We ran r²SCAN+rVV10 on orthorhombic Tl2TeBr (Cmcm) and found that its energy above hull is 53 meV/atom, its cohesive energy is 2.74 eV/atom, its states at Fermi level is 0.08 per eV per atom, its unenhanced Sommerfeld coefficient is 0.76 mJ/(mol K²), its density is 7.78 g/cm³ and its formation energy with spin-orbit coupling is -0.494 eV/atom.

We ran DFT-r2SCAN on monoclinic Pd5PtCu6 (C2/m) and found that its energy above hull is 33 meV/atom, its cohesive energy is 4.23 eV/atom, its states at Fermi level is 0.43 per eV per atom, its unenhanced Sommerfeld coefficient is 12.1 mJ/(mol K²), its density is 11.44 g/cm³ and its formation energy with spin-orbit coupling is -0.099 eV/atom.